First-principles data

| Crystal | Symmetry | Case | Theory | Remark | Result | expt. |
|---|---|---|---|---|---|---|
| CeTlGeS4 | #2 | - | r2SCAN+rVV10 | - | net magnetization 0.14 μB/atom | - |
| Sc2FeRhGa4 intermetallic | #38 | - | r²SCAN | - | Sc 3d electron count per atom (filled states) 1.8; normalized first moment of the occupied Sc 3d projected density of states about EF -1.93 eV; Fe 3d electron count per atom (filled states) 6.7; normalized first moment of the occupied Fe 3d projected density of states about EF -2.56 eV; Rh 4d electron count per atom (filled states) 8.4; normalized first moment of the occupied Rh 4d projected density of states about EF -2.70 eV | - |
| CuAg6Au12 | R-3 | - | r²SCAN | - | Cu-site Vzz 1.75 ×10²¹ V/m²; EFG asymmetry parameter η at the Cu site 0.00; Cu quadrupolar coupling magnitude 9.33 MHz; highest Cu NQR frequency 4.67 MHz; Ag-site Vzz 1.43 ×10²¹ V/m²; EFG asymmetry parameter η at the Ag site 0.75 | - |
| antiperovskite SnSr3O | #221 | positive charge carriers (holes) | HSE06+SOC | - | max. power factor/τ (Seebeck magnitude ≥ 100 μV/K, T = 600 K) 7.1 ×10¹⁰ W/(m K² s); max. power factor/τ (Seebeck magnitude ≥ 100 μV/K, T = 900 K) 17 ×10¹⁰ W/(m K² s) | - |
| Cu2Ni3S4 | P321 | - | r2SCAN+rVV10 | - | maximum magnetic moment on an individual atom 1.23 μB; μ_0M_s 0.00 T; abs((N_↑ − N_↓)/(N_↑ + N_↓)) at EF 0.00 % | - |
| YbAu4 intermetallic | #87 | (110) facet, Au-terminated, with Au and Yb beneath | r²SCAN | - | mean of the two principal surface stresses (tension positive) 0.9 N/m | - |
| a-Ge26Te49S25 | - | - | r2SCAN+rVV10 | a learned potential made the glass | mass density 4.62 g/cm³ | - |
| strontium iron oxide (Sr2Fe2O5) | #69 | - | HSE | - | maximum magnetic moment on an individual atom 3.92 μB; μ_0M_s 0.00 T; energy of the lowest non-ferromagnetic order relative to the ferromagnetic state -170 meV per magnetic atom | Sr2Fe2O5 (Pnma): ordered moment = 4.5 μB (for Fe, 77 K) |
| (010)-oriented sigma-dinickel diphosphate surface | #14 | 9.8 Å film | HSE | not the ground state | calculated energy gap 4.38 eV | - |
| Au(001) on Al2O3(01−12) (corundum structure) | - | - | r2SCAN+rVV10 | - | interface spacing 2.29 angstrom | - |
| SrPd2In2 intermetallic | #129 | - | r²SCAN | - | Sr-site Vzz 0.27 ×10²¹ V/m²; EFG asymmetry parameter η at the Sr site 0.00; Sr quadrupolar coupling magnitude 1.97 MHz; highest Sr NQR frequency 0.328 MHz | - |
| AlBNSb | #25 | - | MS-B86bl | - | heat of formation 0.05 eV per atom | - |
| manganese silver gold sulfide (MnAg2AuS4) | #121 | - | MACE-MPA-0 (machine-learned potential) | doubtful: it relaxed to a cell whose proportions differ from the given one's by over 8% | Debye temperature ΘD from the average sound velocity 168.2 K | - |
| radium titanium sulfide (Ra3Ti2S7) | #139 | - | r2SCAN+rVV10 | - | VB1–VB2 splitting 0.00 eV | - |
| lanthanum manganese antimonide (La4Mn3Sb8) | #121 | - | r2SCAN+rVV10 | - | logarithmic volume derivative of the magnetic moment 0.29; hydrostatic bulk modulus 57.7 GPa | - |
| Au2CO3 | #11 | - | DFT-LDA | - | hole eff. mass (directional harmonic avg.) 1.619 mₑ | - |
| potassium silver chloride (K2AgCl4) | #123 | - | r2SCAN+rVV10 | - | average electron effective mass 7.50 mₑ | - |
| MgCdZnHgTe4 | Pmm2 | +1% uniaxial strain along [010] | HSE12s | - | calculated energy gap 1.54 eV | - |
| Ta6Sr3Si4O26 | #189 | CB electrons | HSE06+SOC | - | maximum power factor divided by relaxation time at room temperature 16 ×10¹⁰ W/(m K² s); maximum power factor divided by relaxation time at 600 K 24 ×10¹⁰ W/(m K² s); maximum power factor divided by relaxation time at 900 K 35 ×10¹⁰ W/(m K² s) | - |
| PbNiV2O8 | C2/m | - | r2SCAN+U | - | calculated energy gap 1.88 eV | - |
| C34H44 | #2 | - | r2SCAN+rVV10 | - | mean Bader charge on carbon atoms -0.01 e; mean Bader charge on hydrogen atoms 0.01 e | - |
| calcium hafnium tin oxide (Ca2HfSnO6) | #14 | - | r²SCAN | - | average on-site IFC (Ca) 122 N/m; average on-site IFC (Hf) 388 N/m; average on-site IFC (Sn) 435 N/m; average on-site IFC (O) 193 N/m | - |
| YCuGa | P63/mmc | - | r²SCAN | - | mean Bader charge on yttrium atoms 1.68 e; mean Bader charge on copper atoms -0.85 e; mean Bader charge on gallium atoms -0.84 e | - |
| Bi3B5O12 | Pnma | Ce on Bi's site, site 8d at 0.01 0.51 0.6 | r2SCAN+rVV10 with HSE06 band edges | - | emission bandwidth at room temperature for electron capture by a center of charge +1 0.67 eV | - |